Computed values

Formula	Functional	Remark	Result
ZnSe1−xTex (x = 0.125)/AlP1−xSbx (x = 0.125) heterojunction, pseudomorphic on Ge(110)	HSE06 + spin-orbit coupling	this method failed a lab check: barrier for electrons	electron barrier from the first layer into the second -0.131 eV
Si1−xGex (x = 0.9375)/Si1−xGex (x = 0.375) heterojunction, pseudomorphic on Si0.375Ge0.625(001)	HSE06 + spin-orbit coupling	-	electron barrier from the first layer into the second -0.398 eV; hole barrier from the first layer into the second 0.478 eV; calculated first layer's gap 0.769 eV; calculated second layer's gap 0.849 eV
LaGaxSc1−xO3 (x = 0.75)/K0.5Ag0.5Nb0.75Sb0.25O3 heterojunction, pseudomorphic on K0.5Ag0.5Nb0.75Sb0.25O3(001)	a dielectric-dependent hybrid + spin-orbit coupling	this method failed a lab check: barrier for electrons	electron barrier from the first layer into the second -3.30 eV
CdxZn1−xO (x = 0.25)/CdxZn1−xO (x = 0.0625) heterojunction, pseudomorphic on In0.3125Ga0.6875N(0001)	HSE06 + spin-orbit coupling	-	electron barrier from the first layer into the second 0.359 eV; calculated first layer's gap 1.896 eV; calculated second layer's gap 2.302 eV
SrZr0.25Ti0.75O3/KTaO3 on KTaO3(001)	a dielectric-dependent hybrid + spin-orbit coupling	this method failed a lab check: barrier for electrons	electron barrier from the first layer into the second -0.013 eV
GaP1−xSbx (x = 0.5)/InxAl1−xP (x = 0.3125) heterojunction, pseudomorphic on In0.3125Ga0.6875As(001)	HSE06 + spin-orbit coupling	-	electron barrier from the first layer into the second -0.347 eV; hole barrier from the first layer into the second 0.897 eV; calculated first layer's gap 1.28 eV; calculated second layer's gap 1.83 eV
Al0.4375Ga0.5625N/In0.1875Ga0.8125N on GaN(10−10)	HSE06 + spin-orbit coupling	-	electron barrier from the first layer into the second -0.915 eV; calculated first layer's gap 3.911 eV; calculated second layer's gap 2.484 eV
InxGa1−xAs (x = 0.4375)/In0.0625Al0.9375As0.4375Sb0.5625 heterojunction, pseudomorphic on InP(001)	HSE06 + spin-orbit coupling	-	electron barrier from the first layer into the second 0.904 eV; hole barrier from the first layer into the second -0.064 eV; calculated first layer's gap 0.627 eV; calculated second layer's gap 1.467 eV
ZnxCd1−xSe (x = 0.375)/CdxMg1−xS (x = 0.5625) heterojunction, pseudomorphic on Zn0.625Cd0.375Se(001)	HSE06 + spin-orbit coupling	-	electron barrier from the first layer into the second 0.384 eV; hole barrier from the first layer into the second 0.960 eV; calculated first layer's gap 1.60 eV; calculated second layer's gap 2.95 eV
GaAs1−xSbx (x = 0.125)/GaAs1−xSbx (x = 0.25) heterojunction, pseudomorphic on GaAs(001)	HSE06 + spin-orbit coupling	-	electron barrier from the first layer into the second 0.055 eV; hole barrier from the first layer into the second -0.170 eV; calculated first layer's gap 1.057 eV; calculated second layer's gap 0.941 eV
InxGa1−xAs (x = 0.8125)/In0.4375Al0.5625As0.1875Sb0.8125 heterojunction, pseudomorphic on InAs(001)	HSE06 + spin-orbit coupling	-	electron barrier from the first layer into the second 1.186 eV; hole barrier from the first layer into the second -0.355 eV; calculated first layer's gap 0.262 eV; calculated second layer's gap 1.094 eV
CdS/Cd0.3125Mg0.6875S0.875Te0.125 heterojunction, pseudomorphic on InP(001)	HSE06 + spin-orbit coupling	-	electron barrier from the first layer into the second 0.822 eV; hole barrier from the first layer into the second -0.166 eV; calculated first layer's gap 2.092 eV; calculated second layer's gap 2.748 eV